r²SCAN gives intermetallic Pd7Sn4 (space group P3_121, #152) a theoretical band gap of 0.00 eV.
HSE06+D3(BJ) gives CaFCl (space group R-3m, #166) a theoretical band gap of 7.24 eV.
HSE gives BiMg2VO6 (bismuth magnesium vanadium oxide) (space group Pnma, #62) a theoretical band gap of 4.69 eV.
HSE gives SrZn(CO3)2 (space group R-3, #148) a theoretical band gap of 6.10 eV.